KTaS5 (space group P21/c), S vacancy, site 4e at 0.2 0.22 0.81, in the growth that favours it most; r²SCAN with HSE06 band edges (remark: further charges may be stable); formation energy with Fermi level at valence band top (charge 0): 0.35 eV